DFT results

Q: What does r2SCAN+rVV10 give for Bi2OS2 (P4/nmm)?
A: The orientation-averaged linear CTE (100 K) is 11.1 ppm/K, the orientation-averaged linear CTE (200 K) is 14.1 ppm/K, the orientation-averaged linear CTE (300 K) is 15.0 ppm/K, the orientation-averaged linear CTE (400 K) is 15.4 ppm/K, the orientation-averaged linear CTE (500 K) is 15.6 ppm/K and the orientation-averaged linear CTE (700 K) is 15.7 ppm/K.

Task: estimate the DFT (r2SCAN) result for LiBaF4 (No. 2).
Answer: energy above the convex hull 82 meV/atom, cohesive energy Ec 4.28 eV/atom and density 4.20 g/cm^3